| crystal | space group | functional | ΔH_f [eV atom⁻¹] |
|---|---|---|---|
| Nb3Pd2 | I4/mmm | rMS-RPBEl | -0.30 |